Simulation summary

compound & symmetry & theory & Fermi-level density of states [per eV per atom] \\
\hline
Ti3PO2 & P-3m1 & r2SCAN & 0.49 \\